Simulation summary

PrHo3S6 [P21/m], Mn(Ho) center, 2e Wyckoff site, (x, y, z) = (0.16, 0.25, 0.59) / r2SCAN with HSE06 band edges (remark: 4f levels left out) / (1+/0) charge transition level above the VBM 0.47 eV / (1+/0) charge transition level below the CBM 1.31 eV / (0/1-) charge transition level above the VBM 0.63 eV / (0/1-) charge transition level below the CBM 1.16 eV
TiSnO3 [P21/m], v(Sn) center / HSE06 / (0/2-) charge transition level above the VBM 0.94 eV / (0/2-) charge transition level below the CBM 2.14 eV
Sc3In3ZrSe8 [R-3m], In(Sc) center / r2SCAN+rVV10 with HSE06 band edges / (0/1-) charge transition level above the VBM 0.00 eV / (0/1-) charge transition level below the CBM 0.29 eV / (1-/2-) charge transition level above the VBM 0.20 eV / (1-/2-) charge transition level below the CBM 0.09 eV
diamond cubic Si [Fd-3m], nearest-neighbor Zn(Si)–F(i) pair / r2SCAN / (1+/0) charge transition level above the VBM -0.10 eV / (0/1-) charge transition level above the VBM 0.24 eV
amorphous La2O3, Ca on La's site, mean over sites / r2SCAN (remark: the same calculation in HSE06 failed its lab check; a learned potential made the glass) / (0/1-) charge transition level above the VBM 0.14 eV
ordered Mg0.5Cd0.5Te0.25Se0.75 [C2], v(Cd) center / HSE06 (remark: further charges may be stable) / (2+/0) charge transition level above the VBM 0.78 eV / (2+/0) charge transition level below the CBM 1.60 eV / (0/1-) charge transition level above the VBM 1.03 eV / (0/1-) charge transition level below the CBM 1.36 eV / (1-/2-) charge transition level above the VBM 1.25 eV / (1-/2-) charge transition level below the CBM 1.14 eV
alpha-quartz SiO2 [P3221], nearest-neighbor Ga(Si)–Li(i) pair / PBE0 (remark: Ga_Si–Li_i can rearrange into a lower defect) / (1+/0) charge transition level above the VBM 0.76 eV
parawollastonite (CaSiO3), v(O) center, 4e Wyckoff site, (x, y, z) = (0.24, 0.63, 0.01) / r2SCAN with HSE06 band edges / (2+/0) charge transition level above the VBM 3.44 eV / (2+/0) charge transition level below the CBM 3.27 eV / (0/1-) charge transition level above the VBM 6.50 eV / (0/1-) charge transition level below the CBM 0.21 eV
AgGaSiS4 [I-4], S vacancy / DD-RSH-CAM / (2+/0) charge transition level above the VBM 1.41 eV / (2+/0) charge transition level below the CBM 2.87 eV / (0/1-) charge transition level above the VBM 2.68 eV / (0/1-) charge transition level below the CBM 1.59 eV / (1-/2-) charge transition level above the VBM 3.35 eV / (1-/2-) charge transition level below the CBM 0.93 eV
gamma-Si3N4, P(N) center / r2SCAN with HSE06 band edges (remark: further charges may be stable) / (4+/2+) charge transition level above the VBM 1.22 eV / (4+/2+) charge transition level below the CBM 3.53 eV / (2+/1+) charge transition level above the VBM 1.23 eV / (2+/1+) charge transition level below the CBM 3.52 eV / (1+/0) charge transition level above the VBM 1.78 eV / (1+/0) charge transition level below the CBM 2.97 eV
3R-MoSe2 [R3m], Mo vacancy / r2SCAN+rVV10 with HSE06 band edges / (2-/3-) charge transition level above the VBM 1.23 eV / (2-/3-) charge transition level below the CBM 0.18 eV
SrSeO3 [P21/c], N(O) center, 4e Wyckoff site, (x, y, z) = (0.35, -0.06, 0.77) / HSE06 / (0/1-) charge transition level above the VBM 2.06 eV / (0/1-) charge transition level below the CBM 3.82 eV